Computed values

Formula	Space group	Functional	abs. cross section per particle volume (small sphere in water, 400–700 nm) [μm²/μm³]	abs. cross section per particle volume (small sphere in water, 700–1350 nm) [μm²/μm³]
Li-Sc-Pd compound LiScPd2	P4/mmm	r²SCAN	24	6.5